Crystal  Space group  Method  Result
Co1 Ti2  No. 139  HSE06  unit cell volume 88.76 Å³; number of formula units Z 2
ordered Ga0.5Al0.5P  No. 12  SG4  cell volume 325.9 Å³; number of atoms in the cell 16
B1 Rh3 Zr1  No. 221  HSE06  volume of the conventional unit cell (5 atoms) 68.47 Å³
YTh2  P6/mmm  r²SCAN  unit cell volume (3 atoms) 99.45 Å³; volume per atom 33.15 Å³
B2 Cd5 O14 P2 Zn1  No. 1  SevenNet-l3i5 (machine-learned potential)  volume of the conventional unit cell 323.5 Å³; number of formula units Z 1
mercuric telluride  No. 8  PET-OMat-S+D3(BJ) (machine-learned potential)  volume of the conventional unit cell 422.1 Å³; number of atoms in the cell 12
Hg1 La1 Rh4  No. 216  PBEsol  conventional cell volume 418.2 Å³; number of formula units Z 4
B15 In1 Ni8 O32  No. 1  r2SCAN+U  volume of the unit cell 446.3 Å³; number of atoms in the cell 56
ordered HfZrMo0.5W0.5Ir  No. 115  PBEsol  unit cell volume (8 atoms) 138.3 Å³
Gd2 Ni2 Pb1  No. 65  r²SCAN  unit cell volume (Z = 2) 211.7 Å³
B3 In1 N4  No. 44  rev-vdW-DF2  cell volume V (Z = 2) 181.9 Å³
Zr3Si3N8  C2  PBEsol  volume of the conventional unit cell 329.6 Å³; number of atoms in the cell 28